OsHCl₆ [C2/m], at 2 GPa | GGA-PBEsol | net moment: 0.00 μB per atom
TmBi2O4Cl [P4/mmm], holes | HSE | highest power factor over relaxation time (with a coefficient of at least 100 microvolt per K, 300 K): 9.7 ×10¹⁰ W/(m K² s)
C₂H₃Cl₃ [P2₁/c] | r²SCAN+rVV10 | electron mass (at 15° from [101]): 0.46 m_e | electron mass (along b): 5.8 m_e | electron mass (at 27° from [10−1]): 17 m_e
Pd₂AuSi₄ [R3̄m], Pd_Si× (6-fold site), 28-atom cell | vdW-DF2 | density of states within about 0.4 eV of the Fermi level: 0.364 states/eV per atom
Be₂HgZn₂Se₅ [R3m], +0.75% uniaxial strain along [11-20] | HSE | calculated smallest direct gap: 1.544 eV
cubic CuI(100)/tetragonal CdSnAs₂(100) interface, fit 2 | r²SCAN+rVV10 with dielectric-dependent hybrid r²SCAN band edges (remark: not checked against measurements) | valence offset (film less substrate): -0.79 eV | conduction offset (film less substrate): 1.96 eV
Ti₄InAsN₂ [P6̄m2] | r²SCAN | permittivity at 633 nm (ε1): 1.1 | permittivity at 633 nm (ε2): 21
CuIn₀.₆₂₅B₀.₃₇₅S₂ [I4̄2d], random-alloy phase | HSE | calculated band gap: 1.85 eV